HSE06 run on GaIrSe3 in P21/m finished: calculated band gap = 1.55 eV
r²SCAN+U and HSE06 run on BaFe2F8 in C2 finished: strongest infrared line = 497 cm-1, strongest infrared line's intensity = 747 km/mol, total infrared intensity = 3686 km/mol, highest polar longitudinal frequency = 612 cm-1